| crystal | space group | theory | remark | result |
|---|---|---|---|---|
| ordered In0.5Ga0.25Al0.25P | R3m, #160 | PBE0+SOC | - | unit cell volume (hexagonal axes) 550.4 Å³; number of atoms in the cell 24 |
| Li5SbO5 | C2/m, #12 | r2SCAN+rVV10 | - | cell volume 210.8 Å³; number of atoms in the cell 22 |
| Hf7Mn2 | C2/m, #12 | PET-OMat-S (machine-learned potential) | - | cell volume V 350.9 Å³; number of atoms in the cell 18 |
| Ti2N2Se | P-3m1 | PBEsol | - | cell volume 62.82 Å³; number of formula units Z 1 |
| Ge2SiC | P-6m2, #187 | GFN1-xTB (tight binding) | doubtful: it relaxed to a cell whose proportions differ from the given one's by over 8% | unit-cell volume 105.6 Å³; number of formula units Z 1 |
| Hg2CdO3 | Cmc2_1, #36 | r2SCAN | - | volume of the conventional unit cell (Z = 4) 414.3 Å³ |
| Sr16MgZn7P16 | P1 | HSEsol | - | unit-cell volume 990.8 Å³; number of atoms in the cell 40; volume per atom 24.77 Å³ |
| HoPd2Pb | P6_3/mmc, #194 | r2SCAN | - | volume of the conventional unit cell (16 atoms) 325.1 Å³; volume per atom 20.32 Å³ |
| ordered Cs0.5Rb1.5Cd2OSe2 | P1, #1 | SevenNet-l3i5 (machine-learned potential) | - | unit cell volume 412.1 Å³; number of atoms in the cell 14 |
| NaCa3Bi2H | Immm, #71 | PET-OMAD-S (machine-learned potential) | - | volume of the unit cell (Z = 2) 363.0 Å³ |
| CaCuTe2 | P4/mmm, #123 | TPSS | - | unit cell volume (Z = 1) 108.6 Å³ |
| Sb3AsO6 | P2_1, #4 | PBE | - | unit cell volume (20 atoms) 392.6 Å³ |